DFT results

Calculations on fluorite-type LuH₂ in No. 225 with PET-OMat-S (machine-learned potential) yield a unit cell volume (12 atoms) of 126.1 Å³. With DFT-r2SCAN, we obtain for Sr2Ni3 in R-3m a unit cell volume (hexagonal axes, Z = 3) of 375.9 Å³. Calculations on BaLu₂MgO₅ in No. 62 with DFT-HSE06 yield a unit cell volume of 478.1 Å³ and a number of atoms in the cell of 36. Calculations on Ca₂AuMg in No. 123 with rev-vdW-DF2 yield a unit cell volume of 105.1 Å³, a number of atoms in the cell of 4 and a volume per atom of 26.27 Å³. Calculations on Pt₅Mg in No. 123 with EAM (force field) yield a unit cell volume of 95.38 Å³, a number of formula units Z of 1 and a volume per atom of 15.90 Å³. Calculations on MgCaPt2Al2 in P-3m1 with r2SCAN+rVV10 yield a unit cell volume (6 atoms) of 112.8 Å³. With DFT-PBEsol, we obtain for MgHgZnSe₃ in No. 8 a unit cell volume of 307.5 Å³ and a number of atoms in the cell of 12. Calculations on BaC₄O₄ in No. 140 with DFT-r2SCAN yield a unit cell volume of 504.0 Å³ and a number of atoms in the cell of 36. With SevenNet-l3i5+D3(BJ) (machine-learned potential), we obtain for 3R-MoSSe in R3m a unit cell volume (hexagonal axes, 9 atoms) of 164.3 Å³ and a volume per atom of 18.26 Å³. Calculations on Ac₃SnC in No. 221 with r2SCAN+rVV10 yield a unit cell volume of 159.8 Å³ and a number of formula units Z of 1. Calculations on BaCo2As2 in I4/mmm with DFT-PBEsol yield a unit cell volume (Z = 2) of 190.0 Å³. With PET-OMAD-S (machine-learned potential), we obtain for cooperite (PtS) a unit cell volume of 73.18 Å³ and a number of atoms in the cell of 4.